AuGaS2 (C2/m) / PET-MAD-S 1.6 (machine-learned potential) / unit cell volume (Z = 2): 145.5 Å³ / volume per atom: 18.19 Å³
PbHfO3 (R3m) / r2SCAN meta-GGA / unit-cell volume (hexagonal axes): 213.4 Å³ / number of formula units Z: 3
Li3SeH (Pm-3m) / HSE06 hybrid DFT / volume of the unit cell: 60.15 Å³ / number of formula units Z: 1
MgZn5Se6 (P-62m) / DFT (PBEsol) / unit cell volume (12 atoms): 268.5 Å³ / volume per atom: 22.38 Å³
FeCoPd2P2 (P-4m2) / optB88-vdW / volume of the conventional unit cell: 77.21 Å³ / number of formula units Z: 1 / volume per atom: 12.87 Å³
herzenbergite (SnS) / vdW-DF-cx / unit cell volume (Z = 4): 189.4 Å³
TiSiO4 (I-4) / DFT (PBEsol) / volume of the unit cell (Z = 2): 247.2 Å³
MgZrSc5Sn (Amm2) / DFT-LDA / volume of the unit cell: 344.9 Å³ / number of formula units Z: 2 / volume per atom: 21.56 Å³